First-principles data

compound	space group	method	CIELAB lightness L*	color coordinate a*	b* value	C*_ab
ScMo13P9	P-6m2	r2SCAN	79	0.00	1	1
Ca2Mg6Ge3	P-62m	r2SCAN	77	-3	-2	3
Sc3PS2	Immm	r2SCAN	46	11	-13	17
KYCu2P2	P-3m1	r2SCAN	71	-2	14	14